{"compound": "monoclinic La2Rh2Zn", "space_group": "C2/c, No. 15", "method": "r2SCAN", "elastic constant (C46) [GPa]": 7.9}
{"compound": "orthorhombic Y2ZnGa", "space_group": "Amm2, No. 38", "method": "HSE06", "calculated band gap [eV]": 0.00}
{"compound": "tetragonal LaMnGa3", "space_group": "I-4m2, No. 119", "method": "r2SCAN", "colour CIELAB (L*)": 78, "colour CIELAB (a*)": 1, "colour CIELAB (b*)": -1, "colour CIELAB (C*)": 2}
{"compound": "tetragonal LiCa2PSe", "space_group": "P4/mmm, No. 123", "method": "LAK", "formation energy [eV per atom]": -1.23}
{"compound": "V6MoIr", "space_group": "Amm2", "method": "r2SCAN", "bulk modulus [GPa]": 235}
{"compound": "triclinic Ho2(C2O4)(HPO3)2·4H2O", "space_group": "P-1, No. 2", "method": "r2SCAN", "mean electron effective mass [electron masses]": 12.00}
{"compound": "struvite-type NH4NiPO4·6H2O", "method": "r2SCAN+U+rVV10", "site moments (Ni) [μB]": 1.74}
{"compound": "monoclinic Sr2CuF8", "space_group": "C2/m, No. 12", "method": "GAM", "net magnetic moment [μB per atom]": 0.10}
{"compound": "monoclinic SrYAuSe3", "space_group": "P21/m, No. 11", "method": "r2SCAN+rVV10", "electron density of states mass [m_e]": 0.35, "effective density of conduction states at 300 K [per cm³]": 5.1e+18, "distance to the next conduction band [eV]": 0.60, "hole mass [m_e]": 0.61, "hole density of states mass [m_e]": 1.2, "effective density of valence states at 300 K [per cm³]": 3.4e+19}
{"compound": "amorphous Al-Si-O-N (cation ratio Al:Si = 65:35, N/(N+O) = 0.18)", "method": "r2SCAN+rVV10", "remark": "a learned potential made the glass", "electronic dielectric constant": 2.94, "static dielectric constant": 8.95}
{"compound": "cubic CoNiBeSi", "space_group": "F-43m, No. 216", "system": "interstitial H atom (H_i)", "method": "r2SCAN", "binding energy of one added H atom [eV]": -1.58, "volume that one added H atom takes up [Å³]": 3.9, "change of the cell's net moment with one H atom added [μB]": -0.08}
{"compound": "rhombohedral B9C2N9", "space_group": "R3m, No. 160", "method": "HSE06", "volume [Å³ per atom]": 5.8}
{"compound": "tetragonal NaLi2VS4", "space_group": "I-42m, No. 121", "method": "r2SCAN", "mean electron effective mass [electron masses]": 2.30}
{"compound": "cubic Zn2TiO4 (dizinc titanate)", "space_group": "Fd-3m, No. 227", "method": "PBEsol", "calculated widest gap near the Fermi level [eV]": 3.353, "calculated gap between filled and empty levels [eV]": 3.353, "measured": "optical gap 3.44 eV (cubic inverse spinel, direct Tauc plot, phase assigned within multiphase powder, diffuse reflectance Tauc plot)"}
{"compound": "rhombohedral BaMg(SeO4)2", "space_group": "R-3, No. 148", "method": "r2SCAN", "mean Bader charge (Ba) [e]": 1.71, "mean Bader charge (Mg) [e]": 1.79, "mean Bader charge (Se) [e]": 2.97, "mean Bader charge (O) [e]": -1.18}
{"compound": "triclinic Rb5Pu2O8(O2)2", "space_group": "P-1, No. 2", "method": "r2SCAN", "sizes of spin moments (with spin-orbit coupling, Pu) [μB]": 0.90, "net spin moment (with spin-orbit coupling) [μB per formula unit]": 0.89}